First-principles data

crystal & symmetry & method & result \\
\hline
Ti$_{4}$NbN$_{5}$ & R$\bar{3}$m, #166 & PET-OMat-S (machine-learned potential) & volume of the conventional unit cell (hexagonal axes, 30 atoms) 296.8 Å³ \\
ZnCd5Se3Te3 & Pm & DFT-PBEsol & volume of the conventional unit cell (Z = 1) 360.9 Å³ \\
InSb & Pa$\bar{3}$, #205 & r2SCAN+rVV10 & cell volume 503.5 Å³; number of atoms in the cell 16; volume per atom 31.47 Å³ \\
Sc$_{2}$GaAlO$_{6}$ & Cm, #8 & DFT-PBE & cell volume 227.6 Å³; number of formula units Z 2 \\
Nb$_{2}$CS$_{2}$ & P3m1, #156 & r2SCAN+rVV10 & unit cell volume (5 atoms) 79.45 Å³ \\
Ca$_{2}$NiAsO$_{6}$ & P2$_{1}$/m, #11 & r2SCAN+U & unit cell volume (Z = 2) 211.0 Å³ \\
LuCu$_{4}$In & F$\bar{4}$3m, #216 & SevenNet-0 (machine-learned potential) & unit cell volume (24 atoms) 369.1 Å³ \\
Zr3Bi2N2 & P-3m1 & DFT-r2SCAN & cell volume V 134.5 Å³; number of atoms in the cell 7; volume per atom 19.21 Å³ \\